DFT results

VRuCoAg in Pmmm / PBEsol (remark: doubtful) / magnetic moment per atom: 0.2 Bohr magnetons per atom
scheelite-type lithium yttrium molybdate in I-4 / r2SCAN / magnetic moment per atom: 0.0 Bohr magnetons per atom
Gd<sub>2</sub>VAsO<sub>8</sub> in I-4m2, superlattice with 1/1 periodicity / PBEsol / magnetic moment per atom: 1.2 Bohr magnetons per atom
Gd<sub>3</sub>GaO<sub>6</sub> in Cmc2<sub>1</sub> / r2SCAN (remark: the magnetic order is undecided) / magnetic moment per atom: 0.0 Bohr magnetons per atom
Bi<sub>5</sub>Sb<sub>3</sub>O<sub>16</sub> in P-1 / HSE06 / magnetic moment per atom: 0.0 Bohr magnetons per atom
ZrTi4Co in P4/mmm / LDA (VWN) / magnetic moment per atom: 0.0 Bohr magnetons per atom
Ni<sub>3</sub>Ga<sub>2</sub>Ge in P-6m2 / r2SCAN / magnetic moment per atom: 0.0 Bohr magnetons per atom
CoNi3In2 in Cm / PBEsol / magnetic moment per atom: 0.2 Bohr magnetons per atom